Calculated properties

r²SCAN predicts that Y5Si2B8 (P4/mbm) has a states at the Fermi level per eV per atom of its element (Y 4d) of 0.52, a states at the Fermi level per eV per atom of its element (Si 3p) of 0.16 and a states at the Fermi level per eV per atom of its element (B 2p) of 0.15.